Calculated properties

* film of TiRe(100) on BaMg2As2(10-11), fit 2: r2SCAN+rVV10 shortest distance across 2.63 Å, interface dipole 1.90 eV
* NaMo2O4F5 (C2, monoclinic): HSE06+D3 net magnetic moment 0.00 μB per atom